Computed values

In the lab, Sc3In (P63/mmc) shows a Debye temperature of 343 K (from elastic constants, sound velocity). r2SCAN predicts that Ni3Sn-type Sc$_{3}$In (remark: metallic, and in good metals electrons carry most of the heat) has a carrier thermal conductivity LσT at 300 K calculated with PBEsol of 15 W m-1 K-1, a Pugh's ratio B/G of 1.58, a compressional wave velocity of 5.27 km s⁻¹, a shear wave velocity of 3.09 km s⁻¹, an average sound speed v$_{avg}$ of 3.42 km s⁻¹, a Debye characteristic temperature of 358 K and a theoretical minimum κ$_{L}$ of 0.78 W m-1 K-1.
r2SCAN gives Dy$_{3}$Ru$_{2}$Ge$_{3}$ in Cmcm, #63 an occupation n_5d per Dy atom of 2.1, a dysprosium 5d band centre (filled states only, Fermi level at zero) of -2.27 eV, an occupation n_4d per Ru atom of 7.4, a ruthenium 4d band centre (filled states only, Fermi level at zero) of -2.18 eV, an occupation n_4s per Ge atom of 1.3 and a germanium 4s band centre (filled states only, Fermi level at zero) of -8.92 eV.